First-principles data

HfBC (space group #187) was studied in r2SCAN meta-GGA (remark: doubtful: the cell and its end members may not have kept one structure), where its energy of mixing from HfB2 and HfC2 in the P6/mmm structure equals 167.2 meV/atom.